First-principles data

## eta-Mo₃Co₃C
r2SCAN meta-GGA results
mean on site force constant (Mo): 181 N/m
mean on site force constant (Co): 164 N/m
mean on site force constant (C): 254 N/m

## SnIrTe (P2₁, #4)
r2SCAN meta-GGA results
mean Bader charge (Sn): 0.73 e
mean Bader charge (Ir): -0.78 e
mean Bader charge (Te): 0.05 e

## Sn5S2SeTe2 (C2/m), on the lattice of Pb5S2SeTe2
HSE06 hybrid DFT results
computed smallest direct gap: 0.327 eV

## CrTiTe₄ (P2/m, #10)
r2SCAN+rVV10 results
layer thickness between outermost nuclei: 3.46 Å
layer spacing in the crystal: 6.81 Å
shortest contact between layers: 3.99 Å

## K₃Y₃PuS₈ (R3̄m, #166)
r2SCAN+rVV10 results
site moments (Pu): 4.00 μB

## Sc4PSeS2 (P2/m)
DFT (PBEsol) results
energy of formation: -1.84 eV/atom

## Ca5Al9 (R-3m)
r2SCAN meta-GGA results
shear modulus: 37 GPa
Young's modulus: 90 GPa

## K₂Na₂NpS₄ (C2/m, #12)
r2SCAN+rVV10 results
distance to the next valence band of its spin: 0.03 eV

## In3Al2AsSb4 (R3m), +1% biaxial strain in the (10-10) plane
r2SCAN meta-GGA results
computed band gap: 0.00 eV

## LaMg₃As₃ (R3̄, #148)
r2SCAN+rVV10 results
gap slope with pressure: -11.6 meV/GPa
computed gap slope with log volume: 0.66 eV
computed least direct gap slope with log volume: 0.01 eV
hydrostatic bulk modulus: 57.0 GPa

## SrNi₂Fe(PO₄)₃ (Imma, #74)
r2SCAN+U results
energy above hull: 0.0 meV/atom
density: 4.06 g/cm³

## NbSeBr₃ (P2/c, #13)
r2SCAN+rVV10 results
gap slope with pressure: -47.8 meV/GPa
computed gap slope with log volume: 0.77 eV
computed least direct gap slope with log volume: 0.34 eV
hydrostatic bulk modulus: 16.1 GPa

## CsMgTiF₆ (Imma, #74)
r2SCAN+U results
energy above hull: 0.0 meV/atom
density: 3.74 g/cm³

## Na₃SnSi₃O₉F (C2/m, #12), electrons in the conduction band
r2SCAN+SOC results
highest power factor over relaxation time (300 K): 3.0 ×10¹⁰ W/(m K² s)
highest power factor over relaxation time (600 K): 8.2 ×10¹⁰ W/(m K² s)
highest power factor over relaxation time (900 K): 15 ×10¹⁰ W/(m K² s)

## CdHfNbC (P2/m, #10)
r2SCAN meta-GGA results
density of states within about 0.2 eV of the Fermi level: 0.502 states/eV per atom
shear modulus (Hill average): 73.44 GPa
Young's modulus (Hill average): 186.3 GPa
Poisson's ratio (Hill average): 0.268
longitudinal speed of sound in a polycrystal: 4.833 km/s
transverse speed of sound in a polycrystal: 2.720 km/s

## In5Cl4F3 (C2/m)
r2SCAN+rVV10 results
electrons per atom (filled shells, In 5s): 1.5
band centre from the valence band top (filled shells, In 5s): -2.73 eV
electrons per atom (filled shells, In 5p): 0.6
band centre from the valence band top (filled shells, In 5p): -3.82 eV
electrons per atom (filled shells, Cl 3p): 5.4
band centre from the valence band top (filled shells, Cl 3p): -3.17 eV

## BeCd4Se3Te2 (Imm2), at 1 GPa
HSE06 hybrid DFT results
lowest optical phonon at the zone centre (negative if imaginary): 28.95 cm⁻¹

## 1T-TiS2 (P-3m1)
r2SCAN+rVV10 results
energy above hull: 0.0 meV/atom
cohesive energy: 5.20 eV/atom
density: 3.22 g/cm³
experiment: cohesive energy 326.2 kcal/mol (CdI2 type), density 3.27 g/cm³ (C6)

## LaAgSn (Pnma, #62)
r2SCAN meta-GGA results
mean Bader basin volume (La): 24.3 Å³
mean Bader basin volume (Ag): 24.2 Å³
mean Bader basin volume (Sn): 31.2 Å³

## C20H20I2N8 (P-1)
r2SCAN+rVV10 results
nearest neighbours (H–N): 1.02 Å
nearest neighbours (C–H): 1.09 Å
nearest neighbours (C–C): 1.22 Å
nearest neighbours (C–N): 1.32 Å
nearest neighbours (C–I): 2.01 Å

## F4̄3m CdTe(110)/P2/c MgWO₄(010)
r2SCAN+rVV10 results
work of separation: 0.226 J/m²
shortest distance across: 2.65 Å
interface dipole: 0.0369 eV

## FePd₅Zn₄ (P4/mmm, #123)
r2SCAN meta-GGA results
site moments (Fe): 3.39 μB

## EuSc(BO₃)₂ (R3̄, #148)
r2SCAN meta-GGA results
hole mass (in the ab plane): 2.2 m_e
hole mass (along c): 3.1 m_e

## Pnma SrGd₂O₄(001)/Fm3̄m CsH(100)
r2SCAN+rVV10 results
work of separation: 0.637 J/m²
shortest distance across: 2.32 Å
interface dipole: 1.95 eV

## Ni₃Al₉Si (P6₃/mmc, #194)
r2SCAN meta-GGA results
resistivity times mean free path along worst axis: 16.2 ×10⁻¹⁶ Ω m²

## NbMo3Ga2C2 (P3m1)
r2SCAN meta-GGA results
mean Bader charge (Nb): 1.24 e
mean Bader charge (Mo): 0.87 e
mean Bader charge (Ga): -0.36 e
mean Bader charge (C): -1.56 e

## WCu₇ (Fm3̄m, #225)
GFN1-xTB (tight binding) results
lowest optical phonon at the zone centre (negative if imaginary): 47.83 cm⁻¹

## Ti₃AuAl₂ (Cmmm, #65)
r2SCAN meta-GGA results
states at Fermi level with spin-orbit coupling: 0.52 per eV per atom

## Na2BaNpCl8 (P2/m)
r2SCAN+U results
mean Bader basin volume (Na): 10.1 Å³
mean Bader basin volume (Ba): 28.2 Å³
mean Bader basin volume (Np): 18.4 Å³
mean Bader basin volume (Cl): 37.0 Å³

## Li₂ZnGeO₄ (Pc, #7)
r2SCAN meta-GGA results
static permittivity: 6.6

## YScPt₄Al₂ (P6̄m2, #187)
HSE06 hybrid DFT results
density of states within about 0.4 eV of the Fermi level: 0.419 states/eV per atom

## AuGaTe₂ (I4̄2d, #122), uniaxial [110] strain of +3.6%
r2SCAN meta-GGA results
lowest optical phonon at the zone centre (negative if imaginary): 13.89 cm⁻¹